Computed values

Within r²SCAN, CaZnGa6 in P4/mmm is found to have a width of the hyperbolic frequency range of 0.00 eV and a mean ε2 over 800–2500 nm (interband only, no Drude term) of 44.

Within r²SCAN, tetragonal BaNiPtIn2 in P4/nmm, #129 is found to have a width of the hyperbolic frequency range of 0.00 eV and a mean ε2 over 800–2500 nm (interband only, no Drude term) of 33.